With DFT-PBEsol, we obtain for Zr2TiPd2Ni2As4 (space group No. 6) a cell volume V (11 atoms) of 178.5 Å³.
With vdW-DF2, we obtain for LaAuGa3 (space group I4mm) a cell volume V of 238.3 Å³ and a number of atoms in the cell of 10.